Calculated properties

- Co2Fe15Y2 in R-3m, #166: r2SCAN + SOC orbital moments (spins along c, Co) 0.080 μB, orbital moments (spins along a, Co) 0.080 μB
- CdNaI3 in R-3, #148: DFT (PBEsol) density 4.812 g/cm³, mean distance to the nearest neighbour 2.993 Å, lattice constant a 7.617 Å, lattice constant c 21.27 Å, mean distance from the I site to its 4 nearest neighbours 3.082 Å
- Al2SbAs in P-4m2, interstitial H, in the growth that favours it most: r2SCAN+rVV10 with HSE06 band edges formation energy with Fermi level in mid gap 1.77 eV
- Cs4KLiGa2F12 in R-3m: DFT (r2SCAN) bulk modulus 36 GPa
- Tl5ScS4 in C2/m, #12, two-dimensional crystal, N = 2 layers: r2SCAN+rVV10 (remark: doubtful: the cells may differ in a second way, such as a distortion that only some of them made, so their differences needn't come from the stated change) surface ionization energy 4.6 eV
- NiSiS3 in C2/m, #12: r2SCAN+rVV10 (remark: without LO-TO splitting) highest zone-center phonon 591 cm⁻¹
- MnGa2SO3 in P1: DFT (PBEsol) (remark: not the ground state) formation energy -1.4 eV per atom
- AlInMnS4 in I-4, #82: r2SCAN and HSE06 elastic constant (C11) 54.3 GPa, elastic constant (C12) 32.6 GPa, elastic constant (C13) 30.2 GPa, elastic constant (C33) 58.2 GPa, elastic constant (C44) 28.4 GPa, elastic constant (C66) 31.2 GPa
- Ir4TiCa2Ge3 in P-4m2, #115: DFT (r2SCAN) permittivity at 633 nm (ε1) 2.7, permittivity at 633 nm (ε2) 18
- NbCs2SBr5 in I4mm, #107: r2SCAN+rVV10 mean Bader charge (Cs) 0.85 e, mean Bader charge (Nb) 2.10 e, mean Bader charge (S) -0.74 e, mean Bader charge (Br) -0.61 e
- ZnFeCaAs2 in P4/nmm, #129, double counting: fixed, bands: r2scan, kelvin: 600: r2SCAN+DMFT at 600 K with a fixed double counting, paramagnetic paramagnet's gap by DMFT 0.0 eV, paramagnet's largest lasting local moment along one axis by DMFT 1.09 μB, largest instantaneous local moment along one axis by DMFT 2.11 μB
- CdS2O7 (cadmium pyrosulfate) in P21/c, #14, temperature: 300 K: DFT (r2SCAN) lattice thermal conductivity within one 100 nm grain (b) 0.76 W/(m K)